Q: What does HSE06 hybrid DFT give for a complex of a calcium atom occupying a zirconium lattice site and a titanium atom occupying a zirconium lattice site in monoclinic zirconium dioxide (remark: shallow levels aren't counted)?
A: The lowest stable charge is -3 e.

Task: estimate the r2SCAN meta-GGA result for Sc4Ni2PdIn (#166).
Answer: mean Bader basin volume (Sc) 11.4 Å³, mean Bader basin volume (Ni) 22.1 Å³, mean Bader basin volume (Pd) 26.5 Å³ and mean Bader basin volume (In) 26.8 Å³

Q: What does r²SCAN+rVV10 shifted to the HSE06 gap give for CsBrF (#139)?
A: The onset of direct absorption at 10 per μm is 4.64 eV, the direct absorption at 589 nm is 0.00 per μm and the efficiency of an ideal solar cell 0.5 μm thick by direct absorption is 0.0 %.

Task: estimate the HSE06 hybrid DFT result for a niobium atom occupying a tungsten lattice site in Y2WO6 (yttrium oxytungstate) (#19).
Answer: transition level above valence band (0/-1) 1.18 eV and transition level below conduction band (0/-1) 3.80 eV

Q: What does r²SCAN+rVV10 give for P4_12_12 TeO2(101) on top of Fm-3m NaF(100)?
A: The work of separation is 0.357 J/m², the shortest distance across is 2.44 Å and the interface dipole is 0.603 eV.

Q: What does r2SCAN meta-GGA give for CaRuAl4 (#51)?
A: The reflectance (450 nm) is 50 %, the reflectance (550 nm) is 51 %, the reflectance (633 nm) is 45 % and the reflectance (650 nm) is 44 %.

Q: What does r2SCAN meta-GGA give for Si-wadeite (potassium tetrasilicate)?
A: The bulk over shear modulus is 1.56, the longitudinal sound speed is 7.80 km/s, the transverse sound speed is 4.58 km/s, the mean sound speed is 5.08 km/s, the Debye temperature is 660 K and the minimum lattice thermal conductivity is 1.8 W/(m K).

Q: What does r²SCAN + SOC give for LaMgGa (P-62m) (remark: The undoped crystal's own electrons and holes change the coefficient by 10 μV/K or more up to 10²⁰ per cm³ at 300 K, up to 10²¹ at 600 K and up to 10²¹ at 900 K, and the second set's often at heavier doping and lower temperature too. Those values, of which some even have their sign reversed, hang on the overlap, and on giving electrons and holes the same relaxation time. r2SCAN can close a real gap. HSE06 gives these bands no gap)?
A: The undoped carriers of each sign (300 K) is 1.7e+20 per cm³, the undoped carriers of each sign (600 K) is 2.7e+20 per cm³ and the undoped carriers of each sign (900 K) is 4.7e+20 per cm³.

Task: estimate the r2SCAN meta-GGA result for MnFe4Ga (P-1).
Answer: quadrupole coupling size (Ga) 4.83 MHz and highest NQR line (Ga) 2.57 MHz

Q: What does r2SCAN meta-GGA give for Li2LaNpO2Te2 (#99)?
A: The hole mass (in the ab plane) is 18 m_e and the hole mass (along c) is 29 m_e.

Q: What does HSE06 hybrid DFT give for TlGeBrF2 (#11)?
A: The theoretical least direct gap is 3.95 eV, the theoretical band gap with spin-orbit coupling is 3.71 eV and the theoretical least direct gap with spin-orbit coupling is 3.84 eV.

Q: What does r2SCAN meta-GGA give for LaAl3 (lanthanum trialuminide) (#194)?
A: The volume is 21 Å³/atom.